crystal	space group	method	volume of the unit cell [Å³]	number of atoms in the cell
Nb7CuS16	P2/c, no. 13	optB88-vdW	934.6	48